Task: estimate the r²SCAN result for triclinic MgTiSiO5 [#1].
Answer: hole eff. mass (10° from bc-plane normal) 1.7 m_0, hole mass mh at 14 degrees from [011] 3.7 m_0 and hole mass mh at 6 degrees from [01−1] 9.9 m_0